First-principles data

Calculations on Ba3MgNp2O9 (P-3m1) with r2SCAN shifted to the HSE06 gap yield a static refractive index n(0) of 2.04, an ε_∞ of 4.17, a refractive index at 589 nm of 2.11, a Δn (long-wavelength limit) of 0.044, a birefringence value (Δn) at λ = 589 nm of 0.086 and an absorption threshold for vertical transitions at α = 1 μm⁻¹ of 2.65 eV.

Calculations on MgBiO3 (#148) with r2SCAN shifted to the HSE06 gap yield a static refractive index n(0) of 2.34, an ε_∞ of 5.48, a refractive index at 589 nm of 3.10, a Δn (long-wavelength limit) of 0.013, a birefringence value (Δn) at λ = 589 nm of 0.470 and an absorption threshold for vertical transitions at α = 1 μm⁻¹ of 2.15 eV.

With r2SCAN shifted to the HSE06 gap, we obtain for tetragonal sodium metatantalate a static refractive index n(0) of 2.07, an ε_∞ of 4.27, a refractive index at 589 nm of 2.13, a Δn (long-wavelength limit) of 0.004, a birefringence value (Δn) at λ = 589 nm of 0.004 and an Abbe number of 24.

Calculations on copper silver sulfide (#70) with r2SCAN shifted to the HSE06 gap yield a static refractive index n(0) of 2.81, an ε_∞ of 7.88, a refractive index at 589 nm of 3.25, a Δn (long-wavelength limit) of 0.225, a birefringence value (Δn) at λ = 589 nm of 0.361 and an absorption threshold for vertical transitions at α = 1 μm⁻¹ of 2.05 eV.

Calculations on BiTiNbO6 (P1) with r2SCAN shifted to the HSE06 gap yield a static refractive index n(0) of 2.27, an ε_∞ of 5.17, a refractive index at 589 nm of 2.36, a Δn (long-wavelength limit) of 0.085, a birefringence value (Δn) at λ = 589 nm of 0.094 and an Abbe number of 20.

With r2SCAN+U shifted to the HSE06 gap, we obtain for BeGaVO4 (Cmcm) a static refractive index n(0) of 1.95, an ε_∞ of 3.80, a refractive index at 589 nm of 1.99, a Δn (long-wavelength limit) of 0.140, a birefringence value (Δn) at λ = 589 nm of 0.156 and an Abbe number of 35.

Calculations on Na2FeSnF6 (P1) with r2SCAN+U shifted to the HSE06 gap yield a static refractive index n(0) of 1.64, an ε_∞ of 2.68, a refractive index at 589 nm of 1.68, a Δn (long-wavelength limit) of 0.015, a birefringence value (Δn) at λ = 589 nm of 0.025 and an Abbe number of 22.

With r2SCAN shifted to the HSE06 gap, we obtain for Rb2K2Sb2O5 (Cm) a static refractive index n(0) of 1.77, an ε_∞ of 3.12, a refractive index at 589 nm of 1.82, a Δn (long-wavelength limit) of 0.073, a birefringence value (Δn) at λ = 589 nm of 0.086 and an Abbe number of 20.

With r2SCAN+rVV10 shifted to the HSE06 gap, we obtain for Be2SrBaCl8 (#148) a static refractive index n(0) of 1.73, an ε_∞ of 3.00, a refractive index at 589 nm of 1.75, a Δn (long-wavelength limit) of 0.001, a birefringence value (Δn) at λ = 589 nm of 0.001 and an Abbe number of 50.

With r2SCAN+rVV10 shifted to the HSE06 gap, we obtain for Sr5As2P6 (C2/m) a static refractive index n(0) of 2.87, an ε_∞ of 8.26, a refractive index at 589 nm of 3.63, a Δn (long-wavelength limit) of 0.124, a birefringence value (Δn) at λ = 589 nm of 0.155 and an absorption threshold for vertical transitions at α = 1 μm⁻¹ of 2.10 eV.

Calculations on NbAgLi2S4 (#31) with r2SCAN shifted to the HSE06 gap yield a static refractive index n(0) of 2.41, an ε_∞ of 5.82, a refractive index at 589 nm of 2.66, a Δn (long-wavelength limit) of 0.160, a birefringence value (Δn) at λ = 589 nm of 0.270 and an Abbe number of 5.9.

Calculations on BaCuSF (P4/nmm) with r2SCAN shifted to the HSE06 gap yield a static refractive index n(0) of 2.22, an ε_∞ of 4.92, a refractive index at 589 nm of 2.33, a Δn (long-wavelength limit) of 0.124, a birefringence value (Δn) at λ = 589 nm of 0.172 and an Abbe number of 13.

With r2SCAN+rVV10 shifted to the HSE06 gap, we obtain for C16H13ClINO (#2) a static refractive index n(0) of 1.86, an ε_∞ of 3.46, a refractive index at 589 nm of 1.93, a Δn (long-wavelength limit) of 0.218, a birefringence value (Δn) at λ = 589 nm of 0.255 and an Abbe number of 15.

With r2SCAN shifted to the HSE06 gap, we obtain for lanthanum oxytelluride (#139) a static refractive index n(0) of 2.44, an ε_∞ of 5.96, a refractive index at 589 nm of 2.60, a Δn (long-wavelength limit) of 0.139, a birefringence value (Δn) at λ = 589 nm of 0.206 and an Abbe number of 10.

Calculations on LuCuW2O8 (P2/c) with r2SCAN shifted to the HSE06 gap yield a static refractive index n(0) of 2.44, an ε_∞ of 5.96, a refractive index at 589 nm of 2.80, a Δn (long-wavelength limit) of 0.330, a birefringence value (Δn) at λ = 589 nm of 0.553 and an absorption threshold for vertical transitions at α = 1 μm⁻¹ of 2.30 eV.

Calculations on C7H6AuCl3N2 (#9) with r2SCAN+rVV10 shifted to the HSE06 gap yield a static refractive index n(0) of 1.97, an ε_∞ of 3.87, a refractive index at 589 nm of 2.11, a Δn (long-wavelength limit) of 0.271, a birefringence value (Δn) at λ = 589 nm of 0.368 and an Abbe number of 5.9.